[DFT (r2SCAN)] intermetallic Y2Cu2In in P4/mbm, element: H: average binding energy of interstitial H = 0.69 eV/atom, relative volume change on filling with hydrogen = 2.6 %, inserted H per f.u. = 2, energy above competing phases after full H insertion = 67 meV per atom, absolute value of the volume change per inserted hydrogen atom = 1.3 Å³